Crystal  Space group  Functional  Electronic density of states at the Fermi level N(E$_F$) [per eV per atom]
CaGa$_2$Ni$_4$Y$_2$  No. 12  DFT-r2SCAN  0.62
CaCu$_4$Si$_4$Y  No. 123  DFT-r2SCAN  0.24
PbPu$_3$Rb$_3$S$_8$  No. 166  r²SCAN+rVV10  0.56
TaZn  No. 67  DFT-r2SCAN  0.36
Sc4TiGa5  P4/mmm  DFT-r2SCAN  0.35
In$_3$Mg$_4$Pd  No. 123  DFT-r2SCAN  0.36
C$_2$PSTi$_4$  No. 187  DFT-r2SCAN  0.40
AgNiTi$_4$  No. 123  DFT-r2SCAN  0.68
Au$_3$Ge$_4$La$_2$Rh  No. 115  DFT-r2SCAN  0.54
Au$_{10}$GaZn$_6$  No. 162  DFT-r2SCAN  0.27
TaIr4Al3  P4/mmm  DFT-r2SCAN  0.21
RuTa$_5$W$_4$  No. 123  DFT-r2SCAN  0.47